Calculated properties

1. Zn2Si2AsP3 (C2): r2SCAN unit cell volume 312.0 Å³, number of formula units Z 2
2. triclinic ordered VNi4Al0.5Ga0.5 (P-1): PBEsol (remark: doubtful: it relaxed to a cell whose proportions differ from the given one's by over 8%) unit cell volume (12 atoms) 133.6 Å³
3. tetragonal Sc2ZrC4 (P4/mmm): r2SCAN unit cell volume (7 atoms) 83.72 Å³
4. monoclinic BiInTe3 (C2/m): r2SCAN+rVV10 unit cell volume (20 atoms) 663.8 Å³, volume per atom 33.19 Å³